r²SCAN+SOC predicts that C$_{4}$H$_{6}$ClCuN$_{10}$ in P2/c, #13 (remark: The undoped crystal's own electrons and holes change the coefficient by 10 μV/K or more up to 10¹⁸ per cm³ at 300 K, up to 10²⁰ at 600 K and up to 10²⁰ at 900 K, and the second set's often at heavier doping and lower temperature too. Those values hang on the gap, and on giving electrons and holes the same relaxation time. r2SCAN usually makes a gap too narrow. HSE06 gives these bands a gap of 1.34 eV; The holes are so heavy that they may hop rather than move in bands, which the calculation assumes) has a Seebeck coefficient α (undoped, direction of maximum σ, T = 300 K) of 449 uV/K, a Seebeck coefficient α (undoped, direction of maximum σ, T = 600 K) of 294 uV/K, a Seebeck coefficient α (undoped, direction of maximum σ, T = 900 K) of 218 uV/K, an undoped Seebeck coefficient along the second-best conducting direction at 300 K of -825 uV/K, an undoped Seebeck coefficient along the second-best conducting direction at 600 K of -396 uV/K and an undoped Seebeck coefficient along the second-best conducting direction at 900 K of -220 uV/K.
HSE06+SOC gives TaMoN in P4/nmm an intrinsic Seebeck coefficient at 300 K of 2 uV/K, an intrinsic Seebeck coefficient at 600 K of 5 uV/K and an intrinsic Seebeck coefficient at 900 K of 9 uV/K.
r²SCAN+SOC predicts that Sr2Zn2As3 in C2/m (remark: The undoped crystal's own electrons and holes change the coefficient by 10 μV/K or more up to 10¹⁹ per cm³ at 600 K and up to 10¹⁹ at 900 K, and the second set's often at heavier doping and lower temperature too. Those values hang on the gap, and on giving electrons and holes the same relaxation time. r2SCAN usually makes a gap too narrow. HSE06 gives these bands a gap of 0.65 eV) has an intrinsic Seebeck coefficient at 300 K of -116 uV/K, an intrinsic Seebeck coefficient at 600 K of -25 uV/K and an intrinsic Seebeck coefficient at 900 K of 11 uV/K.
r²SCAN+SOC predicts that LT-Mg$_{2}$NiH$_{4}$ has a Seebeck coefficient α (undoped, direction of maximum σ, T = 900 K) of -645 uV/K, an undoped Seebeck coefficient along the second-best conducting direction at 900 K of -258 uV/K and a 900 K undoped thermopower along the axis of third-highest σ of -291 uV/K.
r²SCAN+SOC gives Ca$_{2}$Zn$_{2}$As$_{3}$ in C2/m, #12 (remark: The undoped crystal's own electrons and holes change the coefficient by 10 μV/K or more up to 10¹⁸ per cm³ at 600 K and up to 10¹⁹ at 900 K, and the second set's often at heavier doping and lower temperature too. Those values hang on the gap, and on giving electrons and holes the same relaxation time. r2SCAN usually makes a gap too narrow. HSE06 gives these bands a gap of 0.80 eV) a Seebeck coefficient α (undoped, direction of maximum σ, T = 300 K) of 167 uV/K, a Seebeck coefficient α (undoped, direction of maximum σ, T = 600 K) of 146 uV/K, a Seebeck coefficient α (undoped, direction of maximum σ, T = 900 K) of 147 uV/K, an undoped Seebeck coefficient along the second-best conducting direction at 300 K of -437 uV/K, an undoped Seebeck coefficient along the second-best conducting direction at 600 K of -193 uV/K and an undoped Seebeck coefficient along the second-best conducting direction at 900 K of -101 uV/K.
HSE06+SOC gives AgAlSnTe4 in I-4 a S$_{a}$ (undoped, 600 K) of 98 uV/K, a S$_{a}$ (undoped, 900 K) of 20 uV/K, a Seebeck coefficient S$_{c}$ of the undoped material at 600 K of -329 uV/K and a Seebeck coefficient S$_{c}$ of the undoped material at 900 K of -222 uV/K.
r²SCAN+SOC predicts that In$_{2}$O$_{3}$ in Pnma, #62 (remark: The undoped crystal's own electrons and holes change the coefficient by 10 μV/K or more up to 10¹⁸ per cm³ at 600 K and up to 10¹⁹ at 900 K, and the second set's often at heavier doping and lower temperature too. Those values, of which some even have their sign reversed, hang on the gap, and on giving electrons and holes the same relaxation time. r2SCAN usually makes a gap too narrow. HSE06 gives these bands a gap of 1.68 eV) has a S$_{a}$ (undoped, 600 K) of -626 uV/K, a S$_{a}$ (undoped, 900 K) of -412 uV/K, an intrinsic S$_{bb}$(600 K) of -678 uV/K, an intrinsic S$_{bb}$(900 K) of -435 uV/K, a Seebeck coefficient S$_{c}$ of the undoped material at 600 K of -685 uV/K and a Seebeck coefficient S$_{c}$ of the undoped material at 900 K of -440 uV/K.
HSE06+SOC gives HfCoP in Pnma a S$_{a}$ (undoped, 300 K) of 22 uV/K, a S$_{a}$ (undoped, 600 K) of 34 uV/K, a S$_{a}$ (undoped, 900 K) of 22 uV/K, an intrinsic S$_{bb}$(300 K) of -27 uV/K, an intrinsic S$_{bb}$(600 K) of -34 uV/K and an intrinsic S$_{bb}$(900 K) of -38 uV/K.